Ba₂InGe [No. 38]
functional: r2SCAN meta-GGA
atomic volume: 37.3 Å3/atom

Sr2Zr7O16 [R-3], La on Sr's site, in the growth that favours it most
functional: r2SCAN with HSE06 band edges
formation energy (EF = Eg/2): -1.70 eV

SnO₂ [No. 122]
functional: HSE06+BSE
binding energy Eb of the lowest-energy direct exciton: 1.139 eV
EX (lowest bright state): 3.037 eV
n at 589 nm including e–h interaction: 1.858
expt.: SnO2 (rutile, P42/mnm): exciton binding energy 0.033 eV (single crystal, 1.3 K, Rydberg of series n = 2 to 5, exciton absorption series); SnO2 (tetragonal, P42/mnm): refractive index 1.997 (293 K)

HfAlN [No. 129]
functional: PET-OMat-S (machine-learned potential)
incompressibility: 170 GPa

In₂Al₅As₄Sb₃ [No. 160]
functional: DFT (PBEsol)
formation enthalpy: -0.21 eV/atom

Ti₂TaNb₈ [No. 12]
functional: r2SCAN meta-GGA
formation enthalpy: 0.03 eV/atom

Cu₂HgSnTeSe₃ [No. 8], mobile electrons
functional: r2SCAN+SOC
remark: The undoped crystal's own electrons and holes change the coefficient by 10 μV/K or more up to 10¹⁹ per cm³ at 300 K, up to 10¹⁹ at 600 K and up to 10²⁰ at 900 K, and the second set's often at heavier doping and lower temperature too. Those values hang on the overlap, and on giving electrons and holes the same relaxation time. r2SCAN can close a real gap
highest power factor normalised by the relaxation time at 300 K: 2.7 ×10¹⁰ W/(m K² s)
highest power factor normalised by the relaxation time at 600 K: 9.8 ×10¹⁰ W/(m K² s)
highest power factor normalised by the relaxation time at 900 K: 19 ×10¹⁰ W/(m K² s)

Ta₈Ru₃Mg [No. 123]
functional: BEEF-vdW
formation enthalpy: -0.10 eV/atom